Compound	Symmetry	System	Method	Result
Sr2Pd4InSn	P-3m1	-	r2SCAN meta-GGA	absorption of a small sphere in water (400 to 700 nm) 34 μm²/μm³; absorption of a small sphere in water (700 to 1350 nm) 6.0 μm²/μm³
Ba2Cd6BiSb	Amm2	on the lattice of Ba2In6BiSb	r2SCAN meta-GGA	lowest optical phonon at the zone centre (negative if imaginary) 34.17 cm⁻¹
AgBaAs	P6₃/mmc, no. 194	C dopant on an As site (CAs)	HSE06 hybrid DFT	transition level above valence band (0/-1) 0.00 eV; transition level below conduction band (0/-1) 0.69 eV
CaCd2Zn2Te5	R3m	-	PET-OMAD-S (machine-learned potential)	volume 33.1 Å³ per atom